## tetragonal Al2Fe3Ga (space group P4/mmm)
r2SCAN meta-GGA results
conventional cell volume (Z = 1): 76.80 Å³